With r2SCAN+rVV10, we obtain for Cs2IrOCl5 in Cmcm, orthorhombic an elastic shear modulus of 9.2 GPa, a Young's modulus of elasticity of 23.8 GPa, a Poisson ratio (ν) of 0.29, a volumetric mass density of 4.39 g/cc, a B of 19.1 GPa and a universal anisotropy factor AU of 0.43.
With r²SCAN, we obtain for a (100) slab of CuSi2BAs4 in I-4, tetragonal a surface energy γ of 1.1 J m⁻².
With r2SCAN+rVV10, we obtain for ordered TlI0.25Br0.75 in Cmmm, orthorhombic an E(VB) − E(VB−1) of 0.06 eV.
With HSE, we obtain for the (010) surface of Zn3MoN4 in Pmn21 (ending in Zn2N2 over ZnMoN, from the bulk band edges) a surface electron affinity (EA) of 2.9 eV.
With r²SCAN, we obtain for Ti3NbC in C2/m, monoclinic a CIELAB lightness L* of 78, a CIE a* of 1, a b* value of 4 and a CIELAB chroma C* of 4.
Calculations on Cd3Al2Se6 in R3, rhombohedral with GGA-PBEsol yield an average high-frequency dielectric constant of 6.556 and a n_avg (long-wavelength limit, mean over directions) of 2.560.
Calculations on zircon lutetium vanadate (under uniaxial strain of +2.4% in the [001] direction) with r²SCAN yield an average Poisson strain of -0.677 %.
With r²SCAN, we obtain for Sc4Pd3Ag in P4/mmm, tetragonal a formation energy per atom of -0.7 eV atom⁻¹.
With r²SCAN, we obtain for Sr2CaGe2N2 in P21/m a D(EF) of 0.14 per eV per atom.
With r²SCAN, we obtain for a (100) slab of NdPS in Pnma, orthorhombic (terminated by P over NdS, from the bulk band edges) (remark: 4f levels left out) a surface electron affinity (EA) of 3.8 eV.
With r²SCAN, we obtain for the (102) surface of MgZnAlO2(BO3) in Pmc21 a surface energy γ of 1.2 J m⁻².
With r²SCAN, we obtain for Hf2ZrN in Cmmm, orthorhombic a volume per atom of 18 Å3/atom.
With r2SCAN+rVV10 with HSE06 band edges, we obtain for Br vacancy in Rb3Sb2Br9 in P21/c (site 4e at 0.18 0.7 0.61) a 0–0 transition energy for electron capture starting from charge state +1 of 1.39 eV and a classical electron capture barrier for charge state +1 of 0.05 eV.
With r²SCAN, we obtain for CaLa2Cu3 in P4/mmm, tetragonal an elastic shear modulus of 21.4 GPa, a Young's modulus of elasticity of 56.0 GPa, a Poisson ratio (ν) of 0.31, a volumetric mass density of 5.96 g/cc, a B of 48.3 GPa and a universal anisotropy factor AU of 0.07.
Calculations on La2IrGa2 in C2/m, monoclinic with r²SCAN yield a ρλ along the worst axis of 22.9 ×10⁻¹⁶ Ω m².
With r2SCAN+rVV10, we obtain for ordered Cs2Te0.8S0.2 in I4/m, tetragonal a number of electrons in occupied 5p states per Cs atom of 6.0, a band center ε_5p − E_VBM of occupied Cs states of -8.53 eV, a number of electrons in occupied 5s states per Te atom of 1.8, a band center ε_5s − E_VBM of occupied Te states of -8.80 eV, a number of electrons in occupied 5p states per Te atom of 5.4 and a band center ε_5p − E_VBM of occupied Te states of -0.29 eV.
Calculations on In7Sn4Bi in C2/m with r²SCAN yield a dNN(In–Bi) of 3.03 Å, an In–In nearest-neighbor distance of 3.03 Å and a dNN(In–Sn) of 3.03 Å.
With r²SCAN, we obtain for Ca4InBi in P4/mmm, tetragonal an average volume of calcium atoms by Bader partitioning of 18.6 Å3, an average volume of indium atoms by Bader partitioning of 75.9 Å3 and an average volume of bismuth atoms by Bader partitioning of 70.3 Å3.
With r²SCAN, we obtain for a (331) slab of W15InB16 in C2, monoclinic a surface energy γ of 2.2 J m⁻².
Calculations on Zr4NiSi4 in C2/m, monoclinic with r²SCAN yield a D(EF) of 0.56 per eV per atom.
With GGA-PBEsol, we obtain for Ta2Sn in I4/mmm, tetragonal (remark: without LO-TO splitting) a highest phonon wavenumber at q = 0 (without LO–TO splitting) of 197 cm-1.
Calculations on In2S3(001) with a Ga2AsP(001) [zincblende (100)] overlayer with r2SCAN+rVV10 yield a work of separation of 1.50 J m⁻², a minimum distance across the interface d_min of 2.26 Å and an interface dipole (ID) of -1.04 eV.
Calculations on SnHgZn3S3Te2 in Cm, monoclinic with r²SCAN yield a harmonic mean of the directional hole effective masses of 0.387 m_e.
With r2SCAN+rVV10 shifted to the HSE06 gap, we obtain for Rb2SnI2Cl2 in I4/mmm, tetragonal a RI at 589 nm (polarization ⊥ c) of 2.39 and a c-axis refractive index at 589 nm of 2.23.
Calculations on Y2CH2 in P-3m1, trigonal with r²SCAN yield a small-sphere absorption in water over the 400–700 nm range of 16 μm²/μm³ and a small-sphere absorption in water over the 700–1350 nm range of 3.7 μm²/μm³.
Calculations on MnPdO4 in P21/c, monoclinic with r2SCAN+U yield a volumetric mass density of 6.33 g/cc and an energy above the lowest-energy combination of other phases of 22 meV atom⁻¹.
With r²SCAN, we obtain for Rb2AgAlCl6 in Fm-3m, cubic a theoretical Eg^dir of 2.876 eV.
With r2SCAN+rVV10, we obtain for MnSeF in P3m1, trigonal a theoretical band-gap energy of 0.0 eV.
Calculations on H vacancy in P2N6H10S in P21/c (site 4e at 0.47 0.23 0.7) with r2SCAN+rVV10 with HSE06 band edges (remark: further charges may be stable) yield a FWHM at 300 K of the luminescence from electron capture by a centre of charge 0 of 0.87 eV.
Calculations on La2Ge2Si in C2/m, monoclinic with r²SCAN yield a La 5d projected DOS at the Fermi level (states/eV per La atom) of 0.50, a La 4f projected DOS at the Fermi level (states/eV per La atom) of 0.10, a Ge 4s projected DOS at the Fermi level (states/eV per Ge atom) of 0.051, a Ge 4p projected DOS at the Fermi level (states/eV per Ge atom) of 0.25 and a Si 3p projected DOS at the Fermi level (states/eV per Si atom) of 0.23.
Calculations on Pb substituting for Ti in Ti3Ni4 in R-3 (1 in 12) with GGA-PBEsol (remark: doubtful: the cells may differ in a second way, such as a distortion that only some of them made, so their differences needn't come from the stated change) yield a density of electronic states g(E) within roughly 0.4 eV on either side of the Fermi level of 0.754 states/eV per atom.
Calculations on ordered Ga0.5Al0.5N in P3m1, trigonal (temperature: 300) with Boltzmann equation in PET-MAD, on a structure that the potential relaxed and DFT didn't yield a relative weight of the Wigner coherence term in κ_lat at 300 K (BTE with an ML interatomic potential) of 0.10 %, a 4-phonon scattering normalised by total scattering for heat-transporting modes at 300 K (phonon Boltzmann equation, MLFF) of 2.9 %, a thermal-conductivity-weighted median phonon mean free path at 300 K from the BTE with a machine-learning interatomic potential of 198.2 nm, a BTE-calculated a-axis lattice thermal conductivity κL at T = 300 K using a machine learning potential (MLP) of 148.56 W/m-K, a BTE-calculated LTC along the b axis at 300 K using a machine-learning force field (MLFF) of 148.56 W/m-K and a lattice thermal conductivity along the c axis at 300 K (BTE, MLIP) of 72.76 W/m-K.